DFT results

DFT (PBEsol) predicts that As1 C2 Hf4 In1 (space group P-6m2, No. 187) has a cell volume V (Z = 1) of 130.8 Å³.
r2SCAN meta-GGA predicts that Pb4ZnS3Se2 (space group I4mm) has a unit cell volume (20 atoms) of 527.1 Å³.
r²SCAN+SOC predicts that Bi4 La3 Y1 (space group Cmmm, No. 65) has a unit cell volume (16 atoms) of 566.2 Å³ and a volume per atom of 35.39 Å³.
rev-vdW-DF2 predicts that S1 Se3 W2 (space group Cm, No. 8) has a unit cell volume of 479.3 Å³ and a number of formula units Z of 4.
r2SCAN meta-GGA gives Ag2 Ge1 Hg1 Te4 (space group I-42m, No. 121) a unit cell volume (16 atoms) of 516.6 Å³.
DFT (PBEsol) predicts that V1 Zn3 (space group Cmcm, No. 63) has a volume of the conventional unit cell of 218.8 Å³ and a number of atoms in the cell of 16.
DFT (PBEsol) predicts that Cu3 S2 Te2 V1 (space group Cmm2, No. 35) has a volume of the unit cell (16 atoms) of 344.1 Å³.
HSE12 predicts that Ag2 S2 Sr1 (space group P-3m1, No. 164) has a unit cell volume (5 atoms) of 112.1 Å³.
r2SCAN meta-GGA gives Ga1 Ni2 V1 (space group Fm-3m, No. 225) a unit-cell volume (16 atoms) of 189.3 Å³ and a volume per atom of 11.83 Å³.
r2SCAN meta-GGA gives Rh1 Si2 Tc1 Yb1 (space group I-4m2, No. 119) a volume of the unit cell of 167.9 Å³ and a number of atoms in the cell of 10.
vdW-DF2 gives SnZnO2 (space group P4mm) a volume of the conventional unit cell (4 atoms) of 73.15 Å³.
DFT (PBE) gives As1 Li2 Nb1 O6 (space group R3, No. 146) a volume of the unit cell (hexagonal axes, Z = 3) of 325.8 Å³.
r²SCAN+rVV10 gives Ca1 Ga6 Te10 (space group C2, No. 5) a unit cell volume of 2167 Å³ and a number of atoms in the cell of 68.
DFT (PBEsol) gives O5 Ti3 (space group C2/m, No. 12) a cell volume (Z = 4) of 341.0 Å³.
r2SCAN meta-GGA gives B2 YCu a unit cell volume of 41.58 Å³ and a number of atoms in the cell of 2.
EAM (force field) gives WAl5 (space group R-3c) a conventional cell volume (hexagonal axes) of 607.8 Å³ and a number of atoms in the cell of 36.
HSEsol gives O8 Te3 Zr1 (space group Ia-3, No. 206) a cell volume V (96 atoms) of 1426 Å³.
OFR2 predicts that Al5 Ge1 (space group Cmmm, No. 65) has a volume of the conventional unit cell of 194.5 Å³ and a number of atoms in the cell of 12.
r2SCAN meta-GGA gives Ac2 Al1 O6 Y1 (space group Fm-3m, No. 225) a cell volume V of 540.0 Å³, a number of formula units Z of 4 and a volume per atom of 13.50 Å³.
r2SCAN meta-GGA gives Al1 Au3 Zr2 (space group Fmmm, No. 69) a cell volume V of 877.0 Å³, a number of formula units Z of 8 and a volume per atom of 18.27 Å³.
r2SCAN meta-GGA gives Ag2 Al1 Ca2 (space group Immm, No. 71) a volume of the conventional unit cell of 239.4 Å³ and a number of atoms in the cell of 10.
DFT (PBEsol) predicts that Cr1 Ir2 (space group Cmcm, No. 63) has a unit cell volume of 157.5 Å³ and a number of atoms in the cell of 12.
r2SCAN meta-GGA gives Cs-I a volume of the conventional unit cell (2 atoms) of 247.2 Å³.
r2SCAN meta-GGA predicts that Co1 Zn2 (space group C2/m, No. 12) has a volume of the conventional unit cell (Z = 2) of 73.32 Å³.